First-principles data

Calculations on InFeZr$_{2}$ (#123) with r²SCAN (remark: doubtful: it relaxed to a cell whose proportions differ from the given one's by over 8%) yield a lowest optical phonon at the zone centre (negative if imaginary) of 100.7 cm⁻¹. Calculations on CdLu3N (Pm-3m) with MACE-MPA-0 (machine-learned potential) yield a lowest optical phonon at the zone centre (negative if imaginary) of 72.66 cm⁻¹. Calculations on Ga$_{4}$Al$_{2}$As$_{3}$Sb$_{3}$ (#156) with r²SCAN yield a lowest optical phonon at the zone centre (negative if imaginary) of 33.32 cm⁻¹, a mean lattice thermal conductivity at 300 K of 24.01 W/(m K), a lattice thermal conductivity across the c axis at 300 K of 28.25 W/(m K) and a mean lattice thermal conductivity at 300 K with a single isotope of each element of 24.45 W/(m K). Calculations on AlInP$_{2}$ (#156) (under 2 GPa) with r²SCAN yield a lowest optical phonon at the zone centre (negative if imaginary) of 78.05 cm⁻¹, a mean lattice thermal conductivity at 300 K of 45.35 W/(m K), a lattice thermal conductivity across the c axis at 300 K of 51.55 W/(m K), a lattice thermal conductivity along the c axis at 300 K of 32.94 W/(m K) and a mean lattice thermal conductivity at 300 K with a single isotope of each element of 45.53 W/(m K).